DFT results

chalcopyrite silver indium disulfide (space group No. 122) by HSE06 -> calculated bandgap 1.48 eV [observed: band gap 1.9 eV (chalcopyrite)]
monoclinic CuRuTeO6 (space group No. 15) by r2SCAN+U -> Cu 3d orbital occupancy per atom 9.2, Cu 3d-band center vs. VBM (occupied states) -4.38 eV, Ru 4d orbital occupancy per atom 5.8, Ru 4d-band center vs. VBM (occupied states) -3.56 eV, Te 5s orbital occupancy per atom 0.8, Te 5s-band center vs. VBM (occupied states) -10.61 eV
orthorhombic Ca2AgGa3 (space group No. 69) by r2SCAN -> N_3d(E_F) of Ca in states/(eV·Ca atom) 0.36, N_4d(E_F) of Ag in states/(eV·Ag atom) 0.068, N_4s(E_F) of Ga in states/(eV·Ga atom) 0.021, N_4p(E_F) of Ga in states/(eV·Ga atom) 0.50
tetragonal Y2TaNbSi2 (space group No. 115) by PBEsol -> minority-spin electron-phonon coupling constant λ 0.32, spin-resolved λ_tr for the minority channel 0.31
tetragonal Ti3RePd2 (space group No. 123) by PBEsol -> DOS near E_F (about ±0.2 eV) 0.944 states/eV per atom, Voigt–Reuss–Hill shear modulus 50.55 GPa, Hill-averaged Young's modulus 139.1 GPa, C11 269.3 GPa, C12 143.9 GPa, C13 173.6 GPa
rhombohedral ScTi6Sn4 (space group No. 166) by r2SCAN -> ħω_p 2.50 eV, √⟨v_F²⟩ 2.64 ×10⁵ m/s, resistivity–mean free path product (ρλ) 22.6 ×10⁻¹⁶ Ω m², minimum unscreened plasma frequency 1.78 eV, maximum plasma frequency 2.80 eV, product of resistivity and electron mean free path along the most favourable axis 18.7 ×10⁻¹⁶ Ω m²
tetragonal SrNi2Si2 (space group No. 139), -3.6% biaxial strain in the (001) plane, other dimensions held by PBEsol -> softest optical mode frequency at q = 0 (negative if unstable) 156.5 1/cm
Mg2Zr7C3N6 (space group P-31m) by PBEsol -> volume per atom 11.9 Å³ per atom
skutterudite CeRu4P12, at 600 K by r2SCAN -> 50% thermal conductivity accumulation frequency at 100 nm grain size 127 1/cm, 90% thermal conductivity accumulation frequency at 100 nm grain size 262 1/cm
CrTiSi3C5 (space group P3m1) by r2SCAN -> largest single-site spin moment (m_max) 1.936 μ_B
trigonal Hf4TiSe8Te2 (space group No. 156) by rev-vdW-DF2 -> DOS near E_F (about ±0.4 eV) 0.284 states/eV per atom
hexagonal molybdenum dinitride (MoN2) (space group No. 187), -3% biaxial strain in the (0001) plane by PBEsol -> softest optical mode frequency at q = 0 (negative if unstable) 598.7 1/cm, lattice thermal conductivity at room temperature, averaged over x, y and z 206.2 W/m·K, κ_ph(300 K) perpendicular to the c axis 183.5 W/m·K, mean phonon thermal conductivity κ_ph at room temperature, excluding phonon-isotope scattering 292.2 W/m·K